Calculated properties

Q: What does rev-vdW-DF2 give for CrSe2 (P-3m1)?
A: The unit-cell volume is 59.33 Å³ and the number of atoms in the cell is 3.

Q: What does optB86b-vdW give for VWPd<sub>2</sub> (Cmmm)?
A: The unit-cell volume is 116.1 Å³ and the number of formula units Z is 2.

Task: estimate the GGA-PBE result for Ho<sub>5</sub>Co<sub>18</sub>Ni<sub>3</sub>B<sub>4</sub> (P6/mmm).
Answer: unit-cell volume (30 atoms) 375.9 Å³ and volume per atom 12.53 Å³

Q: What does r2SCAN+rVV10 give for Tl<sub>2</sub>(SH)Cl (P2<sub>1</sub>/m)?
A: The unit-cell volume (Z = 2) is 247.2 Å³.

Q: What does PBE+U give for SrCr<sub>3</sub>O<sub>6</sub> (C2/m)?
A: The unit-cell volume is 457.6 Å³ and the number of atoms in the cell is 40.

Q: What does GGA-PBE give for YAu2Si2 (I4/mmm)?
A: The unit-cell volume is 186.6 Å³ and the number of atoms in the cell is 10.

Task: estimate the r2SCAN+rVV10+SOC result for MgPo (F-43m).
Answer: unit-cell volume 292.2 Å³ and number of formula units Z 4

Q: What does r²SCAN give for Mo<sub>2</sub>WAl<sub>9</sub> (Fmmm)?
A: The unit-cell volume is 717.2 Å³ and the number of formula units Z is 4.

Q: What does PET-MAD-S 1.6 (machine-learned potential) give for B<sub>2</sub>Al<sub>3</sub>P<sub>2</sub>As<sub>3</sub> (Imm2)?
A: The unit-cell volume (Z = 2) is 362.4 Å³.

Task: estimate the MACE-MPA-0+D3(BJ) (machine-learned potential) result for GaVO4 (Cmmm).
Answer: unit-cell volume 121.4 Å³, number of formula units Z 2 and volume per atom 10.12 Å³

Task: estimate the r²SCAN result for BaPtF<sub>5</sub> (P-1).
Answer: unit-cell volume (Z = 2) 221.2 Å³ and volume per atom 15.80 Å³

Q: What does DFT-LDA give for ZrCo<sub>6</sub>Ge<sub>3</sub>Si<sub>3</sub> (P-6m2)?
A: The unit-cell volume (13 atoms) is 154.9 Å³ and the volume per atom is 11.92 Å³.

Q: What does BLYP give for ScInAl2N4 (P-4m2)?
A: The unit-cell volume (8 atoms) is 105.5 Å³ and the volume per atom is 13.18 Å³.

Q: What does r²SCAN give for LiBa<sub>4</sub>Ga<sub>5</sub>Se<sub>12</sub> (P-42<sub>1</sub>c)?
A: The unit-cell volume is 1234 Å³ and the number of atoms in the cell is 44.

Q: What does r²SCAN give for rock-salt CdSe?
A: The unit-cell volume (8 atoms) is 183.8 Å³.

Q: What does GGA-PBE give for AlSb?
A: The unit-cell volume is 240.9 Å³ and the number of atoms in the cell is 8.